DFT results

We ran DFT (PBEsol) on KAgTe (space group P4/nmm, no. 129) and found that its unit cell volume is 176.0 Å³, its number of atoms in the cell is 6 and its volume per atom is 29.33 Å³.

We ran DFT (PBEsol) on VZnAl2 (space group I-4m2, no. 119) and found that its unit cell volume (Z = 2) is 112.7 Å³.

When t-Te is calculated with PBEsol+D3, the unit cell volume is 94.86 Å³ and the number of atoms in the cell is 3.

We ran r2SCAN meta-GGA on CeNi2As2 (space group P4/nmm, no. 129) and found that its unit cell volume (10 atoms) is 165.5 Å³.